DFT results

Zr2N (I41/amd)
functional: r2SCAN
mean surface energy of the equilibrium morphology: 1.975 J m⁻²
fractional area of the dominant set of symmetry-equivalent faces on the Wulff polyhedron: 45 %
equilibrium crystal shape (ECS) flatness: 1
crystal elongation from the Wulff construction: 1.02
equilibrium crystal shape (ECS) sphericity Ψ: 0.90
formation energy of a 5-nanometer particle: -1.106 eV per atom